Computed values

We ran DFT-r2SCAN on Ir2K3O9Y (P6_3/mmc, hexagonal) and found that its cohesive energy including spin-orbit coupling is 4.71 eV atom⁻¹. When holes in BaCaSn (Pnma) is calculated with HSE06 + SOC, the Seebeck coefficient at 600 K and a carrier concentration of 1e+18 cm⁻³ is 456 μV K⁻¹, the Seebeck coefficient at 600 K and a carrier concentration of 1e+19 cm⁻³ is 425 μV K⁻¹, the Seebeck coefficient at 600 K and a carrier concentration of 1e+20 cm⁻³ is 234 μV K⁻¹ and the Seebeck coefficient at 600 K and a carrier concentration of 1e+21 cm⁻³ is 82 μV K⁻¹. We ran r²SCAN+rVV10 on ordered CuGa0.5Al1.5 (P-4m2, tetragonal) and found that its mean atomic volume is 15.5 Å³/atom. When Ge6PbSi (I-4, tetragonal) (+2% isotropic strain within the (001) plane) is calculated with r²SCAN+SOC, the average DOS within approximately ±0.2 eV of the Fermi level is 0.018 states/eV per atom, the strain energy E_s is 6.912 meV/atom and the ⟨σ_∥⟩ (tension positive) is 2.207 GPa. When Au2SnSr (Pnma, orthorhombic) is calculated with DFT-r2SCAN, the real part of the dielectric function at 633 nm is -6.0 and the absorptive part ε_2 of the complex permittivity for 633 nm light is 22. When FrLiS (P4/nmm, tetragonal) is calculated with r²SCAN+rVV10 shifted to the HSE06 gap, the static refractive index n(0) is 2.08, the electronic dielectric constant is 4.34, the refractive index at 589 nm is 2.17, the birefringence in the long-wavelength limit is 0.006, the Δn at 589 nm is 0.009 and the Abbe number V_d is 15. We ran PET-MAD-S 1.6+D3(BJ) (machine-learned potential) on Cd2HgMg2SeTe4 (Cm, monoclinic) (-3% isotropic strain within the (010) plane) and found that its strain energy E_s is 11.23 meV/atom and its ⟨σ_∥⟩ (tension positive) is -1.851 GPa. We ran r²SCAN+rVV10 on Au(111) on top of TbPO4(110) and found that its minimum atom–atom distance between film and substrate is 2.43 angstrom and its interfacial dipole is 0.291 eV.